Simulation summary

- LaLu2TaO7 (Cmcm): PBEsol (remark: doubtful: two programs disagree under PBEsol) extinction coefficient at 193 nm 1.041